Simulation summary

formula & symmetry & case & method & phonon-limited resistivity at 300 K [μΩ cm] & measured \\
\hline
AlB2-type ThAl$_2$ & - & - & r2SCAN meta-GGA & 18.8 & - \\
face-centered cubic Pd & - & - & DFT (PBEsol) & 8.3 & resistivity = 10.5 μΩ cm (fcc, 273 K, conductivity) \\
fcc Au & - & at 8 GPa & r2SCAN meta-GGA & 2.1 & Au (fcc, Fm-3m) at ambient pressure: resistivity = 2.22 μΩ cm (298 K) \\
fluorite-type PtAl$_2$ & Fm$\bar{3}$m, no. 225 & at 3 GPa & r2SCAN meta-GGA & 6.7 & - \\